First-principles data

Crystal  Space group  Theory  Result
Ba24CrHf5O36  P-1  r²SCANh  unit cell volume (66 atoms) 1189 Å³
chalcopyrite AlAs2Ga  I-42d, no. 122  r2SCAN meta-GGA  unit cell volume 364.6 Å³; number of formula units Z 4
Al2HgZn2  Immm, no. 71  optB86b-vdW  unit cell volume 171.6 Å³; number of atoms in the cell 10
Cd2HfZrO6  Fm-3m  DFT (PBEsol)  unit cell volume 542.3 Å³; number of formula units Z 4